{"formula": "SrFe₂As₂", "sg": "I4/mmm, tetragonal", "xc": "r2SCAN", "reflectivity for light of wavelength 450 nm [%]": 43, "reflectivity for light of wavelength 550 nm [%]": 45, "reflectivity for light of wavelength 633 nm [%]": 47, "reflectivity for light of wavelength 650 nm [%]": 48}
{"formula": "Ba4Pd2O", "sg": "I4/mmm", "xc": "r2SCAN", "reflectivity for light of wavelength 450 nm [%]": 36, "reflectivity for light of wavelength 550 nm [%]": 41, "reflectivity for light of wavelength 633 nm [%]": 37, "reflectivity for light of wavelength 650 nm [%]": 36}